DFT results

PBE+U predicts that Tl2In2V2O7 (space group P-3m1) has a volume of the unit cell of 247.0 Å³ and a number of formula units Z of 1.

r2SCAN gives AlCe$_3$N (space group #221) (remark: doubtful) a volume of the unit cell of 119.2 Å³, a number of atoms in the cell of 5 and a volume per atom of 23.84 Å³.

r2SCAN gives Sc$_2$MgSeSTe$_2$ (space group #1) a volume of the unit cell (Z = 1) of 228.1 Å³ and a volume per atom of 32.59 Å³.

PBEsol gives lanthanum scandate (LaScO$_3$) (space group #187) a volume of the unit cell (5 atoms) of 91.45 Å³.

MACE-MPA-0 (machine-learned potential) gives ScGeNO$_2$ (space group #74) a volume of the unit cell of 205.3 Å³, a number of formula units Z of 4 and a volume per atom of 10.27 Å³.

MACE-MPA-0 (machine-learned potential) predicts that SbBa3 (space group Fm-3m) has a volume of the unit cell of 686.4 Å³ and a number of atoms in the cell of 16.

MACE-MPA-0 (machine-learned potential) predicts that SrBa$_3$Ge$_2$O$_8$ (space group #38) has a volume of the unit cell of 419.9 Å³ and a number of formula units Z of 2.

r2SCAN gives MoPt$_{15}$S$_{16}$ (space group #12) a volume of the unit cell (64 atoms) of 1111 Å³ and a volume per atom of 17.36 Å³.

PBEsol predicts that Cu$_3$Mg$_2$Sb (space group #164) has a volume of the unit cell (6 atoms) of 95.69 Å³ and a volume per atom of 15.95 Å³.

r2SCAN+rVV10 gives Sc3Pd2Pt (space group P4/mmm) a volume of the unit cell of 105.7 Å³ and a number of atoms in the cell of 6.

HSE06 predicts that Cd$_3$SrO$_4$ (space group #221) has a volume of the unit cell (8 atoms) of 112.0 Å³.

PBE predicts that Heusler SnNi$_2$Li has a volume of the unit cell (Z = 4) of 217.0 Å³ and a volume per atom of 13.56 Å³.